Simulation summary

| Formula | Space group | System | Functional | Result |
|---|---|---|---|---|
| Sn2Ta2O9 | P2/m, monoclinic | temperature: 300, grain: 20 | HSE | lattice thermal conductivity along the most conductive direction at 300 K from the Boltzmann transport equation with HSE06 14.79 W/(m·K); κL,avg (300 K, isotopically pure, BTE, HSE06) 10.89 W/(m·K); relative weight of the four-phonon channel in the scattering of phonons that carry heat, from HSE06-based Boltzmann transport at 300 K 9.0 %; MFP below which phonons contribute 50% of κ_lat at 300 K (HSE06, BTE) 23.5 nm; lattice contribution to the a-axis thermal conductivity at 300 K (HSE06 + BTE) 14.78 W/(m·K); HSE06 phonon thermal conductivity in the b direction at 300 K from Boltzmann transport theory 12.64 W/(m·K) |
| beta′-MoO3 | - | - | HSE | lattice thermal conductivity along the most conductive direction at 300 K from the Boltzmann transport equation with HSE06 7.51 W/(m·K) |
| tetragonal LiBO2 | - | - | HSE | lattice thermal conductivity along the most conductive direction at 300 K from the Boltzmann transport equation with HSE06 38.23 W/(m·K) |
| Co3AlO6 | R3, rhombohedral | temperature: 300 | HSE | lattice thermal conductivity along the most conductive direction at 300 K from the Boltzmann transport equation with HSE06 74.29 W/(m·K); κL,avg (300 K, isotopically pure, BTE, HSE06) 67.78 W/(m·K); relative weight of the four-phonon channel in the scattering of phonons that carry heat, from HSE06-based Boltzmann transport at 300 K 1.2 %; MFP below which phonons contribute 50% of κ_lat at 300 K (HSE06, BTE) 138.2 nm; lattice contribution to the a-axis thermal conductivity at 300 K (HSE06 + BTE) 64.45 W/(m·K); HSE06 phonon thermal conductivity in the b direction at 300 K from Boltzmann transport theory 64.45 W/(m·K) |